First-principles data

At the PET-MAD-S 1.6 (machine-learned potential) level, hexagonal La2O3 [P-3m1] (+1% uniaxial strain along [11-20]) shows an energy relative to the unstrained structure of 0.227 meV/atom and an axial stress under uniaxial loading (tensile positive) of 0.526 GPa.
According to PBEsol+D3(BJ), Al2PSb [P-4m2, tetragonal] (ε_[110] = +1.2%, uniaxial) has an energy relative to the unstrained structure of 0.683 meV/atom and an axial stress under uniaxial loading (tensile positive) of 0.819 GPa.
According to DFT-PBEsol, B2 LuAu [Pm-3m] (+3% biaxial strain in the (001) plane, other dimensions held) (remark: doubtful) has an energy relative to the unstrained structure of 26.86 meV/atom.
According to PBE+D3, cubic SrCl2 (ε_[111] = -1.5%, uniaxial) has an energy relative to the unstrained structure of 0.605 meV/atom and an axial stress under uniaxial loading (tensile positive) of -0.414 GPa.
At the DFT-PBEsol level, Ni2GeSi [P21/m, monoclinic] (+2.4% [100] uniaxial strain, lateral dimensions fixed) (remark: doubtful) shows an energy relative to the unstrained structure of 6.026 meV/atom.
At the AM05 level, rutile-type MgH2 (ε_[110] = -1%, uniaxial) shows an energy relative to the unstrained structure of 0.308 meV/atom and an axial stress under uniaxial loading (tensile positive) of -0.973 GPa.
At the PET-OMat-S (machine-learned potential) level, GaN (ε_biax = +1.6% in the (11-20) plane) shows an energy relative to the unstrained structure of 6.938 meV/atom and an average in-plane normal stress (+ tensile, − compressive) of 5.785 GPa.
According to MACE-MPA-0 (machine-learned potential), antifluorite Na2S (ε_biax = +3% in the (110) plane) has an energy relative to the unstrained structure of 8.205 meV/atom and an average in-plane normal stress (+ tensile, − compressive) of 1.762 GPa.